When InNbS2 (R3m) is calculated with DFT (r2SCAN), the magnetic moment is 0.0 μB per atom.
We ran PET-MAD-S 1.6 (machine-learned potential) on GaBAs2 (P-4m2) ((001) in-plane biaxial strain of +2%) and found that its energy relative to the unstrained cell is 7.993 meV/atom and its mean in-plane stress, positive in tension is 3.453 GPa.
When Cd3ZnAl8Te16 (P-4) is calculated with r²SCAN+rVV10, the density is 4.96 g/cm³, the energy above competing phases is 2 meV/atom and the cohesive energy is 3.25 eV/atom.
When CrB-type NiB ((001) in-plane biaxial strain of +3%) is calculated with DFT-PBEsol (remark: without LO-TO splitting), the highest zone-center phonon is 798 cm⁻¹.